{"formula": "triclinic Sc6YGaN8", "sg": "P-1", "xc": "DFT (r2SCAN)", "conventional cell volume [Å³]": 186.8, "number of atoms in the cell": 16}
{"formula": "fergusonite YNbO4", "sg": "C2/c", "xc": "MACE-MPA-0 (machine-learned potential)", "conventional cell volume [Å³]": 308.8, "number of formula units Z": 4, "volume per atom [Å³]": 12.86}
{"formula": "orthorhombic ZrGe2O6", "sg": "C222", "xc": "rigid-ion Morse (force field)", "conventional cell volume [Å³]": 364.1, "number of formula units Z": 2, "volume per atom [Å³]": 20.23}
{"formula": "tetragonal ScCo2Si2", "sg": "I4/mmm", "xc": "DFT (r2SCAN)", "conventional cell volume [Å³]": 133.9, "number of formula units Z": 2, "volume per atom [Å³]": 13.39}
{"formula": "V2(SO4)3", "sg": "P21/c", "xc": "r²SCAN+U", "conventional cell volume [Å³]": 838.4, "number of formula units Z": 4}
{"formula": "tetragonal Nb3Si", "sg": "I-4", "xc": "DFT (PBE)", "conventional cell volume (Z = 8) [Å³]": 548.5, "volume per atom [Å³]": 17.14}
{"formula": "tetragonal IrPtAl2", "sg": "P4/mmm", "xc": "DFT (PBE)", "conventional cell volume [Å³]": 57.14, "number of atoms in the cell": 4}
{"formula": "rhombohedral SrLa2PbO6", "sg": "R-3", "xc": "SevenNet-l3i5 (machine-learned potential)", "conventional cell volume (hexagonal axes) [Å³]": 515.1, "number of formula units Z": 3}
{"formula": "cubic HfAuAg4", "sg": "F-43m", "xc": "SG4", "conventional cell volume [Å³]": 420.0, "number of atoms in the cell": 24, "volume per atom [Å³]": 17.50}
{"formula": "trigonal Sr5PbSe6", "sg": "P-31m", "xc": "DFT-LDA", "conventional cell volume [Å³]": 351.7, "number of formula units Z": 1, "volume per atom [Å³]": 29.31}
{"formula": "tetragonal Hf2Ni3Au", "sg": "P4mm", "xc": "DFT (r2SCAN)", "conventional cell volume (6 atoms) [Å³]": 90.18, "volume per atom [Å³]": 15.03}
{"formula": "orthorhombic NbVB3", "sg": "Cmcm", "xc": "DFT (r2SCAN)", "conventional cell volume (Z = 4) [Å³]": 183.4}
{"formula": "La2Ir2Al3", "sg": "C2/m", "xc": "PET-OMAD-S (machine-learned potential)", "conventional cell volume [Å³]": 286.2, "number of formula units Z": 2}
{"formula": "monoclinic ordered Sn2PbS1.5Te1.5", "sg": "P2/m", "xc": "DFT (PBEsol)", "conventional cell volume (12 atoms) [Å³]": 342.4}
{"formula": "NiSnTe", "sg": "Pca21", "xc": "DFT (r2SCAN)", "conventional cell volume (Z = 4) [Å³]": 251.9}
{"formula": "orthorhombic AgAu2Sn", "sg": "Cmc21", "xc": "HISS+SOC", "conventional cell volume (Z = 4) [Å³]": 312.1}